Calculated properties

1. Y6CrGe2S14 (P1): r2SCAN mean Bader basin volume (Y) 14.6 Å³, mean Bader basin volume (Cr) 10.8 Å³, mean Bader basin volume (Ge) 11.8 Å³, mean Bader basin volume (S) 26.0 Å³
2. defect chalcopyrite In₂Te₄Zn: r2SCAN+rVV10 mean Bader basin volume (Zn) 17.2 Å³, mean Bader basin volume (In) 24.4 Å³, mean Bader basin volume (Te) 42.0 Å³